Simulation summary

Task: estimate the r²SCAN result for κ-aluminium trifluoride(110) surface (outermost layer 2 F (out of 3 F), subsurface F (out of 3 F) and Al$_{2}$F$_{2}$).
Answer: filled surface states above valence top 3.86 eV, empty surface states below conduction bottom 0.39 eV and tensile surface stress averaged over directions 0.9 N/m

Task: estimate the r2SCAN+rVV10 result for SiB$_{3}$(010) [Imma] on a ZnSb(010) [Pbca] substrate.
Answer: work of separation 1.39 J/m², shortest distance across 2.23 Å and interface dipole 0.22 eV

Task: estimate the r2SCAN+SOC result for InCrSbO$_{6}$ (P4$_{2}$nm).
Answer: spin magnetisation 0.23 T

Q: What does r²SCAN give for Ag$_{8}$MnSe$_{6}$ (Pmn2$_{1}$)?
A: The net moment is 0.20 μB per atom.

Task: estimate the r²SCAN result for PtBe2 (Fddd).
Answer: bulk modulus 196 GPa

Q: What does r²SCAN give for TaRu3 (P-6m2)?
A: The highest phonon frequency is 250 cm-1, the mean phonon frequency is 164 cm-1, the Debye temperature of the mean phonon frequency is 315 K, the widest phonon gap is 0 cm-1, the zero point energy is 30.6 meV/atom and the isochoric specific heat at 298 K is 0.195 J/(g K).

Q: What does GGA-PBEsol give for LuNbO$_{4}$ (lutetium orthoniobate) (Cmc2$_{1}$)?
A: The mean electron mass is 1.49 electron masses.

Q: What does r2SCAN+rVV10 give for LiSrBi(001) surface (Pnma) (outermost layer Sr, subsurface Bi, from the bulk band edges)?
A: The surface electron affinity is 1.36 eV.

Task: estimate the r2SCAN with HSE06 band edges result for an Ag-on-Zn antisite in Ag$_{2}$Zn$_{3}$F$_{8}$ (C2/m) (site 4h at 0 0.26 0.5, in the growth that favours it most).
Answer: formation energy with Fermi level at valence band top (charge +1) -0.82 eV, formation energy with Fermi level at valence band top (charge 0) 0.09 eV and formation energy with Fermi level at valence band top (charge -1) 1.80 eV

Q: What does r²SCAN give for MgIrSb (F-43m)?
A: The lowest optical phonon at the zone centre (negative if imaginary) is 150.7 cm⁻¹.

Task: estimate the r2SCAN+rVV10 result for RbHg$_{2}$Se$_{2}$I (Cmcm).
Answer: nearest neighbours (Hg–Se) 2.48 Å, nearest neighbours (Rb–Se) 3.37 Å and nearest neighbours (Rb–I) 3.60 Å

Task: estimate the HSEsol result for Cs$_{7}$MnPd$_{4}$I$_{24}$ (Cm).
Answer: net moment 0.14 μB per atom